Calculated properties

crystal & space group & case & functional & result \\
\hline
ZrTiCl$_4$F$_2$ & I4/mmm & - & r2SCAN & theoretical VBM–CBM gap 0.00 eV \\
Rb$_2$LaBiTe$_2$S$_2$ & P2/m & - & PET-OMAD-S (machine-learned potential) & modulus of rigidity (Hill average) 14.61 GPa; E$_{Hill}$ 37.38 GPa; highest zone-center phonon frequency of the computed cell 187.7 1/cm; ν$_{VRH}$ 0.279; longitudinal wave speed c$_L$ in a polycrystal 3.075 km s⁻¹; transverse sound velocity v$_t$ of the polycrystalline aggregate 1.703 km s⁻¹ \\
Li$_6$FeBr$_8$ & I4/mmm & - & r²SCAN+U shifted to the HSE06 gap & direct-transition absorption onset at α = 10 × 10⁴ cm⁻¹ 6.24 eV; absorption coefficient at 589 nm from direct transitions 0.00 per μm; maximum theoretical PV efficiency for a 0.5-micrometer-thick absorber (direct absorption only) 0.0 % \\
Bi$_2$Se$_2$S & R3m & - & HSE06+SOC & ratio of electrical conductivity to relaxation time at room temperature without doping 0.00063 ×10¹⁸ per Ω m s; ratio of electrical conductivity to relaxation time at 600 K without doping 0.087 ×10¹⁸ per Ω m s; ratio of electrical conductivity to relaxation time at 900 K without doping 0.62 ×10¹⁸ per Ω m s \\
Rb$_3$Pr$_3$P$_4$S$_{16}$ & P-1 & Cl atom occupying a S lattice site, site 2i at 0.27 0.08 0.7, in the growth that favours it most & r²SCAN+rVV10 with HSE06 band edges & charge-state +1 formation energy (E$_F$ at the VB maximum) -0.33 eV; charge-state 0 formation energy (E$_F$ at the VB maximum) 1.23 eV; charge-state -1 formation energy (E$_F$ at the VB maximum) 2.87 eV \\
Ni$_3$SnTe$_4$ & P-3m1 & - & r²SCAN+rVV10 & volume 21.4 Å^3/atom \\
SrAu4ZnIn & I-4m2 & - & LDA & volume 18.9 Å^3/atom \\
Cd1 O2 Sr1 & R-3m & temperature: 600, bands: hse06, carriers: holes, doping: 21 & AMSET (r²SCAN's bands fitted to HSE06's, with spin-orbit coupling) & p-type Seebeck coefficient S (AMSET, p = 10²¹ cm⁻³, T = 600 K) 260 uV/K; peak thermoelectric power factor (PF) for holes calculated with AMSET at 600 K 88.7 μW/(cm K²); doping-optimised p-type AMSET power factor along the most favourable axis at 600 K 94.0 μW/(cm K²); ratio of the maximum p-type power factor along the best axis to the worst-axis power factor at the same carrier concentration (AMSET, 600 K) 1.2; maximum p-type thermoelectric figure of merit at 600 K (assumed κ$_L$) 2.41 \\